Simulation summary

AlPtCo (P3m1) by PET-OMat-S (machine-learned potential) → cell volume V (Z = 1) 40.75 Å³